| Crystal | Method | Remark | Φ_Bn [eV] | Φ_Bp [eV] |
|---|---|---|---|---|
| P6/mmm SrPd5(0001) on F-43m AlP(110) | r²SCAN+rVV10 with HSE06 band edges | this method failed a lab check: a barrier's change between two metals on one substrate | 0.929 | 1.34 |
| HfNi₂Si₂/AlP(001) stack | r²SCAN with HSE06 band edges | this method failed its lab check | 0.65 | 1.61 |